| Crystal | Space group | Method | Result |
|---|---|---|---|
| V-phase Sc2AlSi2 | - | r2SCAN+rVV10 | volume of the unit cell 172.7 Å³; number of atoms in the cell 10; volume per atom 17.27 Å³ |
| YCoSi | No. 129 | vdW-DF-cx | volume of the unit cell (6 atoms) 101.5 Å³; volume per atom 16.91 Å³ |
| Fe3GaGe2 | No. 191 | r2SCAN | volume of the unit cell 87.54 Å³; number of atoms in the cell 6; volume per atom 14.59 Å³ |
| In2GaSb3 | No. 156 | PBEsol | volume of the unit cell 195.8 Å³; number of atoms in the cell 6 |
| Mg3SeS2 | Cmcm | r2SCAN | volume of the unit cell 447.3 Å³; number of formula units Z 4 |
| MgAl3 | P4/mmm | r2SCAN | volume of the unit cell (Z = 1) 69.36 Å³ |
| CuTaWO7 | No. 12 | r2SCAN+rVV10 | volume of the unit cell 569.6 Å³; number of formula units Z 4 |
| AlBN2 | No. 7 | rev-vdW-DF2 | volume of the unit cell (8 atoms) 72.79 Å³ |